DFT results

When orthorhombic Rh-Zn compound Rh2Zn5 (space group Pbam, no. 55) is calculated with r2SCAN meta-GGA, the plasma frequency is 4.62 eV, the rms Fermi velocity is 5.89 ×10⁵ m/s, the resistivity times mean free path is 16.2 ×10⁻¹⁶ Ω m², the lowest plasma frequency is 2.84 eV, the highest plasma frequency is 6.80 eV and the resistivity times mean free path along best axis is 8.36 ×10⁻¹⁶ Ω m².
We ran r2SCAN meta-GGA on tetragonal Nb-V-Rh compound Nb6VRh (space group I4/mmm, no. 139) and found that its plasma frequency is 5.02 eV, its rms Fermi velocity is 4.75 ×10⁵ m/s, its resistivity times mean free path is 9.87 ×10⁻¹⁶ Ω m², its lowest plasma frequency is 3.53 eV, its highest plasma frequency is 5.62 eV and its resistivity times mean free path along best axis is 7.86 ×10⁻¹⁶ Ω m².